DFT results

We ran MS1 on LaNiSi (space group I41md) and found that its volume of the conventional unit cell is 242.3 Å³, its number of formula units Z is 4 and its volume per atom is 20.19 Å³.